compound & space group & system & functional & result \\
\hline
CaPdBN & P4/nmm, tetragonal & - & HSE06 with spin–orbit coupling & thermopower S (undoped, T = 300 K) -38 μV/K; thermopower S (undoped, T = 600 K) -27 μV/K; thermopower S (undoped, T = 900 K) -22 μV/K \\
YCo$_3$Ti$_2$N$_4$ & R$\bar{3}$m, rhombohedral & - & r²SCAN & magnetic moment 0.00 μB per atom \\
KCrSnSe4 & Pm & 119Sn Mössbauer spectrum & r2SCAN+rVV10 & chemical isomer shift of tin relative to SnO$_2$ or CaSnO$_3$ 1.43 mm/s; nuclear quadrupole splitting of Sn 0.10 mm/s; electric field gradient V$_{zz}$ at Sn -1.16 ×10²¹ V/m²; η$_Q$(Sn) 0.05 \\
Ca2Pt2InSn3 & Cm & - & r²SCAN & C$_{46}$ 0.1 GPa \\